Simulation summary

Fe4Rh5Cu [P4/mmm, no. 123], (101) surface plane, 5.8 Å film
functional: DFT-PBEsol
N(E) within ~0.2 eV of E_F: 1.199 states/eV per atom
spin polarisation of the electronic states near the Fermi level: -11.54 %
largest on-site spin moment: 3.249 μB